crystal, symmetry, case, functional, minimum optical phonon frequency ω_min at the Γ point (imaginary modes negative) [1/cm]
ordered Ge0.75Si0.25, Pmma, +1.5% (010) biaxial strain, GFN1-xTB (tight binding), 56.21